Computed values

## I-42d AgAlSe2(101) on I-42d CuBSe2(101)
r²SCAN+rVV10 results
ideal work of separation (W_sep): 0.684 J/m²
minimum interfacial distance: 2.30 Å
dipole potential step across the interface: 0.317 eV

## Sc-Hf-Fe-Ir compound ScHfFeIr [F-43m]
r2SCAN results
calculated energy gap including spin-orbit interaction: 0.00 eV